r2SCAN+rVV10 predicts that Zr2P4O11F6 (space group P21/m) has a magnetic moment per formula unit of 0.00 μB.
r2SCAN+SOC predicts that Ta5Fe (space group #123) (remark: other calculations of this phase find no net moment) has a magnetic moment per formula unit of 0.63 μB.
GGA-PBE predicts that CaTiSiO5 (space group #15) has a magnetic moment per formula unit of 0.00 μB.
PBE+U gives CsCr3TaO9 (space group Pmn21) (remark: another spin order may be lower) a magnetic moment per formula unit of 6.01 μB.
r²SCAN predicts that La3RuPb (space group #62) has a magnetic moment per formula unit of 0.00 μB.
r2SCAN+rVV10 gives kesterite-type Cu2ZnSiTe4 a magnetic moment per formula unit of 0.00 μB.
r2SCAN+rVV10 predicts that NaLi3TiTeSe3 (space group Pnma) has a magnetic moment per formula unit of 0.00 μB.
r²SCAN predicts that SrMnOsO4 (space group #107) (remark: another spin order may be lower) has a magnetic moment per formula unit of 5.30 μB.
r2SCAN+rVV10 predicts that Cu5TeS4 (space group #166) has a magnetic moment per formula unit of 0.00 μB.
r²SCAN gives La2RhAu (space group #11) a magnetic moment per formula unit of 0.00 μB.
HSE gives VSn2I6 (space group C2/m) a magnetic moment per formula unit of 3.00 μB.
r²SCAN predicts that WMn3Al4Si4 (space group #129) has a magnetic moment per formula unit of 0.00 μB.
r²SCAN predicts that MnFeO4 (space group #65) (remark: the magnetic order is undecided) has a magnetic moment per formula unit of 1.00 μB.
revTPSS gives B2 NiGa a magnetic moment per formula unit of 0.00 μB.
r²SCAN gives LuNiGaGe2 (space group #65) a magnetic moment per formula unit of 0.00 μB.
r²SCAN gives BaSi2 (space group #191) a magnetic moment per formula unit of 0.00 μB.
r²SCAN gives Y4Al2P (space group C2/m) a magnetic moment per formula unit of 1.45 μB.
r²SCAN gives CoNi2Ir (space group #119) a magnetic moment per formula unit of 4.49 μB.
r²SCAN predicts that Fe8Os5Ir3Al31 (space group Pmm2) has a magnetic moment per formula unit of 0.00 μB.
r²SCAN gives Li2TeS3 (space group #14) a magnetic moment per formula unit of 0.00 μB.
r²SCAN gives Ca4Au (space group C2/m) a magnetic moment per formula unit of 0.00 μB.
r²SCAN gives Li2IBr (space group #122) a magnetic moment per formula unit of 0.00 μB.
r²SCAN gives TiW7 (space group #229) a magnetic moment per formula unit of 0.00 μB.
r²SCAN predicts that Ag2AuSb (space group #63) has a magnetic moment per formula unit of 0.00 μB.